| crystal | symmetry | method | result |
|---|---|---|---|
| TiVGaAl | Pmmm | r2SCAN | cell volume (Z = 1) 58.97 Å³ |
| Sn4SiGe3O16 | Imm2 | PBE | cell volume 526.7 Å³; number of formula units Z 2 |
| GaPtTa | P63/mmc | LDA | cell volume (6 atoms) 91.19 Å³; volume per atom 15.20 Å³ |
| AuSi2AsP2 | Cmc21 | HSEsol | cell volume (Z = 4) 468.0 Å³ |
| Co6TaMg | P4/mmm | PBEsol | cell volume (8 atoms) 93.62 Å³; volume per atom 11.70 Å³ |
| CsYbBr3 | Pm-3m | MACE-MPA-0 (machine-learned potential) | cell volume (5 atoms) 190.1 Å³; volume per atom 38.02 Å³ |
| Cu26Sb | Fm-3m | r2SCAN | cell volume 1283 Å³; number of atoms in the cell 108 |
| NiFeZr2Sb2 | I-42d | r2SCAN | cell volume 451.7 Å³; number of atoms in the cell 24 |